Simulation summary

- rhombohedral In₄NPSb₂ [R3m]: DFT-LDA cell volume (hexagonal axes) 638.0 Å³, number of atoms in the cell 24
- monoclinic CaMgO₆ [C2]: GGA-PBEsol cell volume 169.3 Å³, number of atoms in the cell 16, volume per atom 10.58 Å³
- Ba3Ta2Se9 [P21/c]: r²SCAN-L cell volume (56 atoms) 1635 Å³
- orthorhombic Ca₇CuO₁₆Zn₈ [Pmn2₁]: r²SCANh cell volume (64 atoms) 755.2 Å³
- tetragonal Al₃CoRu₂ [P4/mmm]: r²SCAN cell volume 76.00 Å³, number of atoms in the cell 6
- monoclinic PdPt₄ [C2/m]: EAM (force field) cell volume (10 atoms) 149.3 Å³, volume per atom 14.93 Å³
- triclinic Cl₈MnNa₂Tl [P1̄]: r²SCAN+U+rVV10 cell volume 298.1 Å³, number of formula units Z 1
- Sc5SiSe5 [C2/m]: r²SCAN cell volume 484.2 Å³, number of atoms in the cell 22